rhombohedral NaZn₃(CO₃)₄ (R32, #155); DFT-HSE06; computed band gap in one spin channel: 6.53 eV
Sr2PtAlO6 (R-3m); DFT-HSE06; computed band gap in one spin channel: 3.75 eV
monoclinic Mn₅S₈ (C2/m, #12); DFT-HSE06; computed band gap in one spin channel: 1.76 eV
orthorhombic Ca₂MnGaSe₅ (Cmc2₁, #36); DFT-HSE06; computed band gap in one spin channel: 2.38 eV